Simulation summary

crystal; theory; remark; result
Ge0.75Si0.25–Ge heterointerface (substrate: Si(110)); HSE06 + spin-orbit coupling; -; "VBO (first layer relative to the second layer) -0.281 eV; calculated bandgap of the first layer 0.428 eV"
In0.1875Al0.5625Ga0.25As0.9375Sb0.0625–Ge heterointerface (substrate: Ge(110)); HSE06 + spin-orbit coupling; -; "VBO (first layer relative to the second layer) -0.684 eV; calculated bandgap of the first layer 1.538 eV; calculated bandgap of the second layer 0.716 eV"
Zn0.125Mg0.875S0.875Te0.125–In0.4375Al0.5625As0.1875P0.8125 heterointerface (substrate: Ge(110)); HSE06 + spin-orbit coupling; -; "VBO (first layer relative to the second layer) -1.015 eV; calculated bandgap of the first layer 3.305 eV; calculated bandgap of the second layer 2.050 eV"
BaTi0.5Zr0.5O3–Sr0.5Ba0.5ZrO3 heterointerface (substrate: Sr0.5Ba0.5ZrO3(001)); a dielectric-dependent hybrid + spin-orbit coupling; -; "VBO (first layer relative to the second layer) 0.500 eV; calculated bandgap of the first layer 3.980 eV; calculated bandgap of the second layer 5.496 eV"
β-Al1.25In0.5Ga0.25O3–β-Ga2O3 heterointerface (substrate: β-Ga2O3(−201)); a dielectric-dependent hybrid + spin-orbit coupling; this method failed a lab check: barrier for holes; VBO (first layer relative to the second layer) 0.088 eV
β-Al0.75Ga1.25O3/β-Al0.75In0.25GaO3 on β-Ga2O3(−201); a dielectric-dependent hybrid + spin-orbit coupling; this method failed a lab check: barrier for holes; VBO (first layer relative to the second layer) -0.159 eV
GaAs0.6875P0.25Sb0.0625–MgSe0.1875S0.8125 heterointerface (substrate: Ge(110)); HSE06 + spin-orbit coupling; -; "VBO (first layer relative to the second layer) 2.36 eV; calculated bandgap of the first layer 1.36 eV; calculated bandgap of the second layer 4.12 eV"
GaSb–In0.1875Al0.8125As0.5625Sb0.4375 heterointerface (substrate: In0.7Al0.3As(001)); HSE06 + spin-orbit coupling; -; "VBO (first layer relative to the second layer) 0.839 eV; calculated bandgap of the first layer 0.701 eV"
In0.375Al0.25Ga0.375P–In0.25Al0.75As0.9375P0.0625 heterointerface (substrate: GaAs(001)); HSE06 + spin-orbit coupling; -; "VBO (first layer relative to the second layer) -0.256 eV; calculated bandgap of the first layer 2.119 eV; calculated bandgap of the second layer 1.807 eV"
BaGe0.75Ti0.25O3–Y0.5Bi0.5Al0.5Sc0.5O3 heterointerface (substrate: Y0.5Bi0.5Al0.5Sc0.5O3(001)); a dielectric-dependent hybrid + spin-orbit coupling; -; "VBO (first layer relative to the second layer) -1.138 eV; calculated bandgap of the first layer 3.421 eV; calculated bandgap of the second layer 4.003 eV"
Ga0.375Al0.625N–In0.125Al0.625Ga0.25N heterointerface (substrate: AlN(0001)); HSE06 + spin-orbit coupling; this method failed a lab check: barrier for holes; VBO (first layer relative to the second layer) -0.321 eV
Ba0.5Pb0.5Hf0.5Ti0.5O3–LaInO3 heterointerface (substrate: LaInO3(001)); a dielectric-dependent hybrid + spin-orbit coupling; -; "VBO (first layer relative to the second layer) 0.272 eV; calculated bandgap of the first layer 3.604 eV; calculated bandgap of the second layer 4.780 eV"
Ga0.625Al0.375N–Ga0.75In0.25N heterointerface (substrate: ZnO(0001)); HSE06 + spin-orbit coupling; this method failed a lab check: barrier for holes; VBO (first layer relative to the second layer) -0.358 eV
β-AlGa0.5In0.5O3–β-Al0.75In0.5Ga0.75O3 heterointerface (substrate: β-In0.5Ga1.5O3(010)); a dielectric-dependent hybrid + spin-orbit coupling; this method failed a lab check: barrier for holes; VBO (first layer relative to the second layer) -0.0544 eV
LaGa0.75In0.25O3/KNbO3 on SrTiO3(001); a dielectric-dependent hybrid + spin-orbit coupling; -; "VBO (first layer relative to the second layer) 0.051 eV; calculated bandgap of the first layer 5.604 eV; calculated bandgap of the second layer 2.983 eV"
In0.0625Al0.25Ga0.6875N–GaN heterointerface (substrate: GaN(10−10)); HSE06 + spin-orbit coupling; this method failed a lab check: barrier for holes; VBO (first layer relative to the second layer) -0.143 eV